DFT results

CuPdAsS2 (Cmc2_1) / r²SCAN / density of states at the Fermi energy 0.29 per eV per atom
ScSb5Se3Te6 (P1), V(Te)^{0} defect (site 1 of 6), 30-atom host supercell, chemical potentials taken from the elemental phases / r²SCAN+rVV10 (remark: doubtful: it includes the strain energy of another functional's geometry) / energy of formation 1.69 eV
Sc2MgNi2 (P4/mbm) / r²SCAN / unscreened plasma energy of the conduction electrons 3.91 eV / smallest principal Drude plasma energy ħω_p 2.82 eV / lowest volume plasmon energy E_p 12.54 eV / negative of the ratio of the real to the imaginary part of the permittivity at 633 nm 0.44 / opaque-surface solar absorptance α_sol 36 % / daylight transmittance of a 10 nm film 31 %
Y3ZnIn3Ge2 (yttrium zinc indium germanide) (P-62m) / r²SCAN / Y 4d electron count per atom (filled states) 2.2 / occupied Y 4d band centre relative to E_F -2.44 eV / Zn 3d electron count per atom (filled states) 9.9 / occupied Zn 3d band centre relative to E_F -8.10 eV / In 5s electron count per atom (filled states) 1.1 / occupied In 5s band centre relative to E_F -6.16 eV